Calculated properties

[r2SCAN+rVV10 and r2SCAN] Sn3CaS4 (space group Pm): Fröhlich coupling constant α for electrons = 0.554, binding energy of the electron polaron = 16 meV, electron polaron effective mass = 0.25 m₀, Frohlich coupling strength for holes = 0.555, hole polaron binding energy = 15 meV, polaron mass for holes = 0.23 m₀
[r2SCAN+rVV10 and r2SCAN] cesium nonachlorodibismuthate (space group P-3m1): Fröhlich coupling constant α for electrons = 3.64, binding energy of the electron polaron = 82 meV, electron polaron effective mass = 1.3 m₀, Frohlich coupling strength for holes = 7.70, mean energy of the longitudinal polar phonons = 21 meV
[r2SCAN+rVV10 and r2SCAN] YKGeS4 (space group P21): Fröhlich coupling constant α for electrons = 3.17, binding energy of the electron polaron = 100 meV, Frohlich coupling strength for holes = 2.71, hole polaron binding energy = 86 meV, mean energy of the longitudinal polar phonons = 30 meV
[DFT (r2SCAN)] tetragonal strontium magnesium molybdate: Fröhlich coupling constant α for electrons = 3.17, binding energy of the electron polaron = 229 meV, electron polaron effective mass = 2.9 m₀, mean energy of the longitudinal polar phonons = 69 meV
[DFT (r2SCAN)] Zn2SrF6 (space group C2/m): Fröhlich coupling constant α for electrons = 4.59, binding energy of the electron polaron = 205 meV, electron polaron effective mass = 1.8 m₀, Frohlich coupling strength for holes = 16.9, mean energy of the longitudinal polar phonons = 42 meV
[DFT (r2SCAN)] AGS (space group Pna21): Fröhlich coupling constant α for electrons = 0.429, binding energy of the electron polaron = 16 meV, electron polaron effective mass = 0.20 m₀, hole polaron binding energy = 37 meV, mean energy of the longitudinal polar phonons = 37 meV
[DFT (r2SCAN)] Ag5(PO4)Te (space group P4/nmm): Fröhlich coupling constant α for electrons = 1.05, binding energy of the electron polaron = 26 meV, electron polaron effective mass = 0.34 m₀, Frohlich coupling strength for holes = 1.67, hole polaron binding energy = 41 meV, polaron mass for holes = 0.77 m₀
[r2SCAN+rVV10 and r2SCAN] CdMg2TeSe2 (space group Cmc21): Fröhlich coupling constant α for electrons = 0.621, binding energy of the electron polaron = 19 meV, electron polaron effective mass = 0.21 m₀, Frohlich coupling strength for holes = 1.45, hole polaron binding energy = 45 meV, mean energy of the longitudinal polar phonons = 31 meV
[DFT (r2SCAN)] Y7LaO12 (space group C2/c): Fröhlich coupling constant α for electrons = 2.13, binding energy of the electron polaron = 153 meV, electron polaron effective mass = 0.95 m₀, mean energy of the longitudinal polar phonons = 70 meV
[DFT (r2SCAN)] La3AlO6 (space group Cmc21): Fröhlich coupling constant α for electrons = 3.94, binding energy of the electron polaron = 254 meV, electron polaron effective mass = 4.5 m₀, mean energy of the longitudinal polar phonons = 61 meV
[DFT (r2SCAN)] Sr(BrO3)2·H2O (space group C2/c): Fröhlich coupling constant α for electrons = 5.81, mean energy of the longitudinal polar phonons = 35 meV
[r2SCAN+rVV10 and r2SCAN] ZnCaBaSe3 (space group Cmcm): Fröhlich coupling constant α for electrons = 1.75, binding energy of the electron polaron = 39 meV, electron polaron effective mass = 0.62 m₀, Frohlich coupling strength for holes = 2.10, hole polaron binding energy = 47 meV, polaron mass for holes = 0.96 m₀
[DFT (r2SCAN)] Y4C3 (space group I-43d): Fröhlich coupling constant α for electrons = 0.665, binding energy of the electron polaron = 28 meV, electron polaron effective mass = 0.34 m₀, Frohlich coupling strength for holes = 0.604, hole polaron binding energy = 25 meV, polaron mass for holes = 0.29 m₀
[DFT (r2SCAN)] CaSr2F6 (space group Immm): Fröhlich coupling constant α for electrons = 3.83, binding energy of the electron polaron = 206 meV, electron polaron effective mass = 1.3 m₀, mean energy of the longitudinal polar phonons = 51 meV
[r2SCAN+rVV10 and r2SCAN] In7AlSb8 (space group F-43m): Fröhlich coupling constant α for electrons = 0.031, binding energy of the electron polaron = 0.72 meV, electron polaron effective mass = 0.024 m₀, Frohlich coupling strength for holes = 0.119, hole polaron binding energy = 2.8 meV
[r2SCAN+rVV10 and r2SCAN] ZnIn2Se4 (space group I-4): Fröhlich coupling constant α for electrons = 0.417, binding energy of the electron polaron = 11 meV, electron polaron effective mass = 0.15 m₀, Frohlich coupling strength for holes = 0.853, hole polaron binding energy = 22 meV, polaron mass for holes = 0.63 m₀
[r2SCAN+rVV10 and r2SCAN] InMg2AgTe4 (space group I-42m): Fröhlich coupling constant α for electrons = 0.351, binding energy of the electron polaron = 9.2 meV, electron polaron effective mass = 0.17 m₀, Frohlich coupling strength for holes = 0.786, hole polaron binding energy = 21 meV, polaron mass for holes = 0.98 m₀
[DFT (r2SCAN)] MoTe2O7 (space group P21/c): Fröhlich coupling constant α for electrons = 4.79, binding energy of the electron polaron = 299 meV, mean energy of the longitudinal polar phonons = 58 meV
[DFT (r2SCAN)] La2O4 (space group C2/m): Fröhlich coupling constant α for electrons = 3.51, binding energy of the electron polaron = 221 meV
[DFT (r2SCAN)] AgGaAl4S8 (space group P-42m): Fröhlich coupling constant α for electrons = 1.00, binding energy of the electron polaron = 45 meV, electron polaron effective mass = 0.72 m₀, Frohlich coupling strength for holes = 1.90, hole polaron binding energy = 85 meV, polaron mass for holes = 3.0 m₀
[DFT (r2SCAN)] Zn3Sr2As2O2 (space group I4/mmm): Fröhlich coupling constant α for electrons = 0.961, binding energy of the electron polaron = 30 meV, electron polaron effective mass = 0.29 m₀, Frohlich coupling strength for holes = 1.55, hole polaron binding energy = 48 meV
[DFT (r2SCAN)] ScIn(BO3)2 (space group R-3): Fröhlich coupling constant α for electrons = 2.28, binding energy of the electron polaron = 172 meV, electron polaron effective mass = 1.1 m₀, Frohlich coupling strength for holes = 3.73, hole polaron binding energy = 288 meV, polaron mass for holes = 4.8 m₀
[DFT (r2SCAN)] CaO2 (space group Pna21): Fröhlich coupling constant α for electrons = 5.02, binding energy of the electron polaron = 311 meV, mean energy of the longitudinal polar phonons = 57 meV
[DFT (r2SCAN)] Nd(HCO2)3 (space group R3m): Fröhlich coupling constant α for electrons = 3.80, binding energy of the electron polaron = 204 meV, electron polaron effective mass = 3.2 m₀, mean energy of the longitudinal polar phonons = 51 meV